DFT (r2SCAN) run on Mg1 S1 Se1 Te2 Zn3 (Pmm2) finished: mean distance from Te to its 4 nearest neighbours = 2.647 Å